DFT results

compound, symmetry, expt., method, result
Ba₂NpF₈, "C2/m, #12", -, r2SCAN+U, ΔE_hull 3 meV/atom; ρ 6.43 g/cc
C15H10ClNO4S, P-1, -, r2SCAN+rVV10, ΔE_hull 291 meV/atom; cohesion energy 5.19 eV atom⁻¹; ρ 1.67 g/cc
Cs₃KNp₂Se₆, "C2/m, #12", -, r2SCAN+rVV10, ΔE_hull 3 meV/atom; cohesion energy 4.04 eV atom⁻¹; ρ 5.55 g/cc; formation energy E_f calculated with spin–orbit coupling (SOC) -1.595 eV atom⁻¹
CdMn₂I₆, "C2/m, #12", -, r2SCAN+U+rVV10, ΔE_hull 81 meV/atom; ρ 4.65 g/cc; formation energy E_f calculated with spin–orbit coupling (SOC) -0.705 eV atom⁻¹
Ca₂HfMoO₆, "P2₁/c, #14", -, r2SCAN+U, ΔE_hull 10 meV/atom; ρ 6.05 g/cc; formation energy E_f calculated with spin–orbit coupling (SOC) -3.179 eV atom⁻¹
Fr₂KNiF₆, "I4/mmm, #139", -, r2SCAN+U, ΔE_hull 0.0 meV/atom; ρ 5.92 g/cc; formation energy E_f calculated with spin–orbit coupling (SOC) -2.628 eV atom⁻¹
FrBCl₄, "Pmn2₁, #31", -, r2SCAN+rVV10, ΔE_hull 0.0 meV/atom; ρ 3.36 g/cc; formation energy E_f calculated with spin–orbit coupling (SOC) -1.597 eV atom⁻¹
C₃₀H₂₈N₂S₁₆, "P-1, #2", -, r2SCAN+rVV10, ΔE_hull 217 meV/atom; cohesion energy 4.60 eV atom⁻¹; ρ 1.68 g/cc
Cs4(HSeO4)2(H3AsO4)(SeO4), P21, "density = 3.78 g/cm³ (calculated from unit cell, X-ray)", r2SCAN, ΔE_hull 0.0 meV/atom; cohesion energy 3.70 eV atom⁻¹; ρ 3.73 g/cc
Rb₂Cd(CO₃)₂, "R-3m, #166", -, r2SCAN, ΔE_hull 9 meV/atom; cohesion energy 4.87 eV atom⁻¹; ρ 4.26 g/cc
Na2PdH6, Fm-3m, -, r2SCAN, ΔE_hull 0.0 meV/atom; cohesion energy 2.50 eV atom⁻¹; ρ 2.74 g/cc
CrP3O9, Cc, -, r2SCAN+U, ΔE_hull 9 meV/atom; ρ 3.04 g/cc
manganese bismuth selenide, "C2/m, #12", -, r2SCAN+rVV10, ΔE_hull 48 meV/atom; cohesion energy 3.30 eV atom⁻¹; ρ 7.00 g/cc; formation energy E_f calculated with spin–orbit coupling (SOC) -0.455 eV atom⁻¹
C13H13FO4, P21, -, r2SCAN+rVV10, ΔE_hull 269 meV/atom; cohesion energy 4.91 eV atom⁻¹; ρ 1.57 g/cc
Ge₂BrF₄, "C2, #5", -, r2SCAN+rVV10, ΔE_hull 53 meV/atom; cohesion energy 3.85 eV atom⁻¹; ρ 3.91 g/cc
Ti₃W₂O₁₂, "Pbcn, #60", -, r2SCAN, ΔE_hull 106 meV/atom; cohesion energy 6.51 eV atom⁻¹; ρ 4.18 g/cc; formation energy E_f calculated with spin–orbit coupling (SOC) -2.737 eV atom⁻¹